DFT results

## double perovskite Ba<sub>2</sub>ScSbO<sub>6</sub>
r2SCAN results
n-type DOS effective mass: 1.2 m_e
300 K effective density of conduction-band states N<sub>C</sub>: 3.4e+19 cm^-3
energy separation to the next conduction band: 1.01 eV
m<sub>h</sub>*: 2.0 m_e
m<sub>h</sub>* (DOS): 6.7 m_e
300 K effective density of valence-band states N<sub>V</sub>: 4.4e+20 cm^-3

## BaSr<sub>2</sub>IrO<sub>6</sub> (space group P2<sub>1</sub>/c)
r2SCAN results
calculated lowest direct bandgap: 1.04 eV
calculated E<sub>gap</sub> with SO coupling: 0.85 eV

## RbK(NO3)2 (space group C2/c)
r2SCAN results
energy above the convex hull: 8 meV atom⁻¹
cohesive energy E<sub>c</sub>: 3.87 eV per atom
mass per unit volume: 2.41 g/cc

## FeAl (space group Imma)
r2SCAN results
11 component of the elastic stiffness tensor in Voigt notation: 171 GPa
12 component of the elastic stiffness tensor in Voigt notation: 108 GPa
13 component of the elastic stiffness tensor in Voigt notation: 128 GPa
22 component of the elastic stiffness tensor in Voigt notation: 285 GPa
23 component of the elastic stiffness tensor in Voigt notation: 23.0 GPa
33 component of the elastic stiffness tensor in Voigt notation: 273 GPa